chromium in copper at 550 K; DFT (r2SCAN); free energy of segregation to grain boundaries -0.311 eV; segregation energy at the deepest site -0.399 eV; volume added per dissolved atom 3.88 Å³
osmium in rhodium at 550 K; DFT (r2SCAN); free energy of segregation to grain boundaries -0.122 eV; segregation energy at the deepest site -0.116 eV; volume added per dissolved atom 0.198 Å³